Simulation summary

CsIO₃ (cesium iodate) (R3m, #160)
functional: r²SCAN+D3
conventional cell volume (hexagonal axes, Z = 3): 301.1 Å³